{"compound": "Ga1 Ta1", "space_group": "Cmcm", "method": "r2SCAN+rVV10", "volume of the unit cell (Z = 4) [Å³]": 128.2}
{"compound": "Ag3 Al5", "space_group": "Cm", "method": "r2SCAN+rVV10", "unit-cell volume (16 atoms) [Å³]": 258.7}
{"compound": "Ba1 Cu1 Se3 Y1", "space_group": "Cmcm", "method": "r2SCAN+rVV10", "volume of the unit cell [Å³]": 611.0, "number of atoms in the cell": 24}
{"compound": "Al1 Ga3 Sb4", "space_group": "P3m1", "method": "DFT-r2SCAN", "unit cell volume [Å³]": 232.4, "number of formula units Z": 1, "volume per atom [Å³]": 29.05}